Computed values

C5HF4N in #62 by r2SCAN+rVV10 => ⟨V_Bader⟩(C) 7.7 Å^3, ⟨V_Bader⟩(H) 5.4 Å^3, ⟨V_Bader⟩(N) 15.0 Å^3, ⟨V_Bader⟩(F) 15.2 Å^3
Rb2SnBr4 in Cmmm by r2SCAN+rVV10 => ⟨V_Bader⟩(Rb) 29.0 Å^3, ⟨V_Bader⟩(Sn) 24.2 Å^3, ⟨V_Bader⟩(Br) 42.7 Å^3
MgInGa4 intermetallic in #216 by r2SCAN => ⟨V_Bader⟩(Mg) 8.1 Å^3, ⟨V_Bader⟩(In) 25.3 Å^3, ⟨V_Bader⟩(Ga) 21.2 Å^3
lanthanum gold selenide (LaAuSe) in #129 by r2SCAN+rVV10 => ⟨V_Bader⟩(La) 20.6 Å^3, ⟨V_Bader⟩(Au) 24.9 Å^3, ⟨V_Bader⟩(Se) 30.4 Å^3